Computed values

| Formula | Symmetry | Theory | Result | experiment |
|---|---|---|---|---|
| CuPdGaO4 | Imma | DFT-r2SCAN | E_hull 56 meV per atom; cohesive energy 4.28 eV atom⁻¹; D_calc 6.68 g cm⁻³ | - |
| K3GdGe3O8(OH)2 | Pnma | DFT-r2SCAN | E_hull 0.0 meV per atom; cohesive energy 4.78 eV atom⁻¹; D_calc 3.81 g cm⁻³ | - |
| CaTeF6 | C2/m | DFT-r2SCAN | E_hull 104 meV per atom; cohesive energy 4.09 eV atom⁻¹; D_calc 3.00 g cm⁻³; DFT+SOC formation energy -2.871 eV atom⁻¹ | - |
| K3TcH8 | I-42m | DFT-r2SCAN | E_hull 0.0 meV per atom; cohesive energy 2.60 eV atom⁻¹; D_calc 2.37 g cm⁻³ | - |
| SnO | Pmn2_1 | r2SCAN+rVV10 | E_hull 130 meV per atom; cohesive energy 4.49 eV atom⁻¹; D_calc 5.88 g cm⁻³; DFT+SOC formation energy -1.324 eV atom⁻¹ | SnO (P4/nmm): cohesive energy 833 kJ/mol (heats of formation), density 6.45 g/cm³ (given as specific gravity), formation enthalpy -285.8 kJ/mol, or -1.481 eV/atom (298 K) |
| Al2AmSi2O8 | P-3c1 | DFT-r2SCAN | E_hull 1 meV per atom; cohesive energy 6.35 eV atom⁻¹; D_calc 4.44 g cm⁻³; DFT+SOC formation energy -3.138 eV atom⁻¹ | - |
| Tl6AtBr5 | C2/m | r2SCAN+rVV10 | E_hull 36 meV per atom; D_calc 6.85 g cm⁻³; DFT+SOC formation energy -0.763 eV atom⁻¹ | - |
| Fr5AmO6 | C2/m | DFT-r2SCAN | E_hull 0.0 meV per atom; D_calc 8.01 g cm⁻³; DFT+SOC formation energy -1.794 eV atom⁻¹ | - |